crystal, symmetry, functional, remark, result
HfAs2Se2, P-3m1, r2SCAN+D4, -, conventional cell volume 127.2 Å³; number of atoms in the cell 5
Rb2GeBr6, Fm-3m, r2SCAN+rVV10, -, unit cell volume 1119 Å³; number of formula units Z 4
NiAs-type IrSb, -, GGA-PBEsol, -, unit cell volume 77.20 Å³; number of atoms in the cell 4
potassium triiodide (KI3), I4/mmm, LDA, doubtful: it relaxed to a cell whose proportions differ from the given one's by over 8%, unit-cell volume 300.3 Å³; number of formula units Z 2
Pb4Sn4S4Te3Se, Cm, N12, "doubtful: the cells may differ in a second way, such as a distortion that only some of them made, so their differences needn't come from the stated change", unit-cell volume 920.8 Å³; number of formula units Z 2
TiP2O6F2, P-3, rev-vdW-DF2, -, unit cell volume (11 atoms) 143.6 Å³
Cs5P5Se12, P-4, r2SCAN-L, -, cell volume (Z = 2) 1521 Å³
Ti6AgTe2, P-62m, AM05, -, unit cell volume 160.4 Å³; number of atoms in the cell 9
Ag, Fm-3m, revPBE, -, unit cell volume 74.37 Å³; number of atoms in the cell 4
VIr7, Fm-3m, GFN1-xTB (tight binding), -, unit cell volume (32 atoms) 445.4 Å³
zinc phosphide (Zn3P2), Pn-3m, r²SCAN, -, unit cell volume (Z = 2) 179.4 Å³; volume per atom 17.94 Å³
chalcopyrite ZnSnP2, I-42d, BEEF-vdW, -, volume of the unit cell (Z = 4) 376.5 Å³; volume per atom 23.53 Å³